Simulation summary

| Compound | Functional | Remark | Result |
|---|---|---|---|
| TaN(10-10) [P-6m2]/Si3Ge(210) [diamond structure (310)] interface | r²SCAN+rVV10 | this method failed a lab check: work of separation | work of separation 1.31 J/m² |
| Fm-3m Al(110) on Cmce KO(111) | r²SCAN+rVV10 | this method failed a lab check: work of separation | work of separation 0.385 J/m² |
| cubic CdSe(110)/ZnSnSb2(110) interface | r²SCAN+rVV10 | - | work of separation 1.04 J/m²; shortest distance across 2.47 Å; interface dipole 0.21 eV |
| MoSi2(110)/Pr2O2Te(103) interface, coincidence cell 2 | r²SCAN+rVV10 | this method failed a lab check: work of separation | work of separation 1.35 J/m² |
| Hf2Ge(101)/PtSe2(0001) interface | r²SCAN+rVV10 | - | work of separation 1.70 J/m²; shortest distance across 2.56 Å; contact potential -1.34 eV |
| Pm-3m RuAl(110) on P-31m Ta2N(10-10) | r²SCAN+rVV10 | - | work of separation 4.36 J/m²; shortest distance across 2.20 Å; contact potential 0.534 eV |
| Ar(110)/Zn2SnO4(100) [spinel (110)] interface | r²SCAN+rVV10 | - | work of separation 0.242 J/m²; shortest distance across 2.84 Å; interface dipole -0.599 eV |
| Pd7Se4(100)/Au(111) interface | r²SCAN+rVV10 | - | work of separation 1.89 J/m²; shortest distance across 2.64 Å; contact potential -0.262 eV |